DFT results

Pd5Lu2B4 (No. 69) by r2SCAN meta-GGA -> calculated band gap 0.00 eV
MgXe2F16As2 (No. 55) by HSE06 hybrid DFT -> calculated band gap 5.16 eV
HgTlI (No. 129) by HSE06 hybrid DFT -> calculated band gap 0.46 eV
BeHgTe2 (No. 122) by an optimally tuned hybrid with spin-orbit coupling -> calculated band gap 1.81 eV
Ir2Ni6Si (No. 12) by r2SCAN meta-GGA -> calculated band gap 0.00 eV
CuIrW (No. 129) by HISS+SOC -> calculated band gap 0.00 eV
Mg2Te3 (C2/c) by r2SCAN+rVV10 -> calculated band gap 1.60 eV
Hf2Ho2O7 (No. 227) by r2SCAN meta-GGA (remark: 4f levels left out) -> calculated band gap 3.51 eV
AuPd2Ba(10-10) (No. 166), 4.0 Å thick film by HSE06 hybrid DFT -> calculated band gap 0.00 eV
Na6Co(SO4)4·4H2O (P-1) by HSE06 hybrid DFT -> calculated band gap 5.11 eV
KZnP (P63/mmc) by r2SCAN meta-GGA -> calculated band gap 1.35 eV
N2S3O (No. 9), at p = 8 GPa by HSE06+D3(BJ) -> calculated band gap 2.70 eV
Cr3Pt12Al (P4/mmm) by PBEsol+DMFT -> calculated band gap 0.00 eV
SnTiS4 (No. 82) by GW (G0W0 from PBE) -> calculated band gap 2.20 eV
InPb (P4/mmm), on the lattice of InSn by DFT (PBEsol) -> calculated band gap 0.00 eV [experiment: unstrained InPb (phase not stated): band gap 0 eV (a metal, no gap)]
Ru3As7P5 (No. 1), uniaxial strain ε = +3% along [010] by HSE06 hybrid DFT -> calculated band gap 1.42 eV
CFN (I4mm), at 4 GPa by PBEsol+D3(BJ) -> calculated band gap 5.76 eV
In2Cd13Se16 (No. 121) by HSE06 hybrid DFT -> calculated band gap 1.41 eV
C11H11CaNO7 (No. 2) by HSE06 hybrid DFT -> calculated band gap 3.05 eV
ScNiCsF6 (No. 74) by HSE06 hybrid DFT -> calculated band gap 6.20 eV
FeCuF6 (No. 225) by HSE06 hybrid DFT -> calculated band gap 2.66 eV
CuFeLaC (No. 129) by r2SCAN meta-GGA -> calculated band gap 0.00 eV
FrSbS2 (No. 15) by HSE06 hybrid DFT -> calculated band gap 2.60 eV
LiYbAg2Sb2 (P-3m1) by HSE06 hybrid DFT -> calculated band gap 0.00 eV